Computed values

With r²SCAN, we obtain for rhombohedral CuGaF6 in No. 148 a maximum sphere-projected spin moment of 1.24 μB.
Calculations on orthorhombic silver(II) sulfate in No. 62 with r²SCAN yield a maximum sphere-projected spin moment of 0.40 μB, a mean spin splitting ⟨ΔEs⟩ of the filled bands (topmost 1 eV) of 0.018 eV, a mean spin-splitting energy over the first 1 eV of the unoccupied bands of 0.014 eV and an energy by which the best altermagnetic configuration is favored over the best non-altermagnetic one of 4.8 meV per magnetic atom.
With r²SCAN, we obtain for orthorhombic Sc3Co in No. 19 a maximum sphere-projected spin moment of 0.38 μB, a mean spin splitting ⟨ΔEs⟩ of the filled bands (topmost 1 eV) of 0.016 eV, a mean spin-splitting energy over the first 1 eV of the unoccupied bands of 0.012 eV, a largest transport spin polarization of 6 % and an energy by which the best altermagnetic configuration is favored over the best non-altermagnetic one of 1.6 meV per magnetic atom.
Calculations on tetragonal Fe4CuAl5 in No. 123 with r²SCAN yield a maximum sphere-projected spin moment of 2.12 μB.